TiPd9Sb2 (space group P4/mmm); r²SCAN; plasma frequency 3.08 eV; rms Fermi velocity 3.04 ×10⁵ m/s; resistivity times mean free path 17.1 ×10⁻¹⁶ Ω m²; lowest plasma frequency 2.37 eV; highest plasma frequency 3.38 eV; resistivity times mean free path along best axis 14.3 ×10⁻¹⁶ Ω m²
RbYbS2 (space group R-3m); r²SCAN+rVV10; plasma frequency 0.71 eV; rms Fermi velocity 1.06 ×10⁵ m/s; resistivity times mean free path 146 ×10⁻¹⁶ Ω m²; lowest plasma frequency 0.25 eV; highest plasma frequency 0.85 eV; resistivity times mean free path along best axis 105 ×10⁻¹⁶ Ω m²
MgPd2Ga2 (space group C2/c); r²SCAN; plasma frequency 4.64 eV; rms Fermi velocity 7.42 ×10⁵ m/s; resistivity times mean free path 17.8 ×10⁻¹⁶ Ω m²; lowest plasma frequency 4.17 eV; highest plasma frequency 5.39 eV; resistivity times mean free path along best axis 14.5 ×10⁻¹⁶ Ω m²
CaY4Cu5 (space group P4/mmm); r²SCAN; plasma frequency 4.44 eV; rms Fermi velocity 5.23 ×10⁵ m/s; resistivity times mean free path 13.5 ×10⁻¹⁶ Ω m²; lowest plasma frequency 3.35 eV; highest plasma frequency 4.89 eV; resistivity times mean free path along best axis 11.3 ×10⁻¹⁶ Ω m²
Ac4AuS7 (space group C2/m); r²SCAN+rVV10; plasma frequency 2.15 eV; rms Fermi velocity 11.8 ×10⁵ m/s; resistivity times mean free path 125 ×10⁻¹⁶ Ω m²; lowest plasma frequency 0.03 eV; highest plasma frequency 3.73 eV; resistivity times mean free path along best axis 41.7 ×10⁻¹⁶ Ω m²
ScNiAl2 (space group Cmcm); r²SCAN; plasma frequency 4.03 eV; rms Fermi velocity 4.92 ×10⁵ m/s; resistivity times mean free path 16.1 ×10⁻¹⁶ Ω m²; lowest plasma frequency 3.10 eV; highest plasma frequency 4.83 eV; resistivity times mean free path along best axis 11.8 ×10⁻¹⁶ Ω m²
SrNi2As2 (space group I4/mmm); r²SCAN; plasma frequency 4.46 eV; rms Fermi velocity 4.64 ×10⁵ m/s; resistivity times mean free path 12.0 ×10⁻¹⁶ Ω m²; lowest plasma frequency 3.15 eV; highest plasma frequency 4.98 eV; resistivity times mean free path along best axis 9.81 ×10⁻¹⁶ Ω m²
Sc7Zr2 (space group Cmcm); r²SCAN; plasma frequency 2.02 eV; rms Fermi velocity 1.93 ×10⁵ m/s; resistivity times mean free path 25.2 ×10⁻¹⁶ Ω m²; lowest plasma frequency 1.81 eV; highest plasma frequency 2.19 eV; resistivity times mean free path along best axis 22.1 ×10⁻¹⁶ Ω m²